With HSE06 hybrid DFT, we obtain for V3MgO6 (space group P1, no. 1) a magnitude of the largest V magnetic moment within atomic spheres of 1.46 μB.
With HSE06 hybrid DFT, we obtain for VTiCa2O6 (space group C2/m, no. 12) a magnitude of the largest V magnetic moment within atomic spheres of 0.76 μB.
Calculations on CrCaF5 (space group C2/c, no. 15) with HSE06 hybrid DFT yield a magnitude of the largest Cr magnetic moment within atomic spheres of 2.40 μB.
Calculations on NiFeP4 (space group P2/m, no. 10) with HSE06 hybrid DFT yield a magnitude of the largest Fe magnetic moment within atomic spheres of 0.93 μB.
Calculations on Co3La4O9 (space group Pnma, no. 62) with HSE06 hybrid DFT yield a magnitude of the largest Co magnetic moment within atomic spheres of 2.52 μB.
With HSE06 hybrid DFT, we obtain for CuSnS2O8 (space group P-1, no. 2) a magnitude of the largest Cu magnetic moment within atomic spheres of 0.81 μB.
With HSE06 hybrid DFT, we obtain for UNaRbBr6 (space group P-31c, no. 163) a magnitude of the largest U magnetic moment within atomic spheres of 1.94 μB.
With HSE06 hybrid DFT, we obtain for CrInPbCl6 (space group P312, no. 149) a magnitude of the largest Cr magnetic moment within atomic spheres of 2.79 μB.
Calculations on Ti11O14 (space group P-1, no. 2) with HSE06 hybrid DFT yield a magnitude of the largest Ti magnetic moment within atomic spheres of 0.85 μB.
With HSE06 hybrid DFT, we obtain for FeMg3O4 (space group P21/m, no. 11) a magnitude of the largest Fe magnetic moment within atomic spheres of 3.42 μB and a magnitude of the largest O magnetic moment within atomic spheres of 0.12 μB.
Calculations on CaLaMnMoO6 (space group Pc) with HSE06 hybrid DFT yield a magnitude of the largest Mn magnetic moment within atomic spheres of 4.14 μB and a magnitude of the largest Mo magnetic moment within atomic spheres of 0.50 μB.
Calculations on C12H8CuMo3N4O11 (space group P-1) with HSE06 hybrid DFT yield a magnitude of the largest Cu magnetic moment within atomic spheres of 0.75 μB.